1. hexagonal La2PdAuGe2 (P-6m2, #187): DFT (r2SCAN) abs. cross section per particle volume (small sphere in water, 400–700 nm) 21 μm²/μm³, abs. cross section per particle volume (small sphere in water, 700–1350 nm) 5.4 μm²/μm³
2. B2 ScPt: DFT (r2SCAN) abs. cross section per particle volume (small sphere in water, 400–700 nm) 33 μm²/μm³, abs. cross section per particle volume (small sphere in water, 700–1350 nm) 5.3 μm²/μm³
3. monoclinic Ti2Nb6Sn (C2/m, #12): DFT (r2SCAN) abs. cross section per particle volume (small sphere in water, 400–700 nm) 13 μm²/μm³, abs. cross section per particle volume (small sphere in water, 700–1350 nm) 3.8 μm²/μm³
4. cubic MoFe2 (Fd-3m, #227): DFT (r2SCAN) abs. cross section per particle volume (small sphere in water, 400–700 nm) 9.5 μm²/μm³, abs. cross section per particle volume (small sphere in water, 700–1350 nm) 3.7 μm²/μm³
5. cubic Ba2BiGaO6 (Fm-3m, #225): DFT (r2SCAN) abs. cross section per particle volume (small sphere in water, 400–700 nm) 6.8 μm²/μm³, abs. cross section per particle volume (small sphere in water, 700–1350 nm) 3.9 μm²/μm³
6. rhombohedral Mg2Co3Ni (R-3m, #166): DFT (r2SCAN) abs. cross section per particle volume (small sphere in water, 400–700 nm) 19 μm²/μm³, abs. cross section per particle volume (small sphere in water, 700–1350 nm) 4.1 μm²/μm³
7. PdSbAs (P213): DFT (r2SCAN) abs. cross section per particle volume (small sphere in water, 400–700 nm) 9.0 μm²/μm³, abs. cross section per particle volume (small sphere in water, 700–1350 nm) 2.8 μm²/μm³
8. tetragonal Y2ZrP3 (I4/mmm, #139): DFT (r2SCAN) abs. cross section per particle volume (small sphere in water, 400–700 nm) 12 μm²/μm³, abs. cross section per particle volume (small sphere in water, 700–1350 nm) 12 μm²/μm³
9. La2Ir5Ge4 (Fmmm): DFT (r2SCAN) abs. cross section per particle volume (small sphere in water, 400–700 nm) 18 μm²/μm³, abs. cross section per particle volume (small sphere in water, 700–1350 nm) 4.3 μm²/μm³
10. half-Heusler ScPtBi: DFT (r2SCAN) abs. cross section per particle volume (small sphere in water, 400–700 nm) 9.1 μm²/μm³, abs. cross section per particle volume (small sphere in water, 700–1350 nm) 2.3 μm²/μm³
11. tetragonal Mg2NiAg (P4/mmm, #123): DFT (r2SCAN) abs. cross section per particle volume (small sphere in water, 400–700 nm) 13 μm²/μm³, abs. cross section per particle volume (small sphere in water, 700–1350 nm) 5.6 μm²/μm³
12. orthorhombic Hf2Ir5Pt (Pbam, #55): DFT (r2SCAN) abs. cross section per particle volume (small sphere in water, 400–700 nm) 9.4 μm²/μm³, abs. cross section per particle volume (small sphere in water, 700–1350 nm) 4.9 μm²/μm³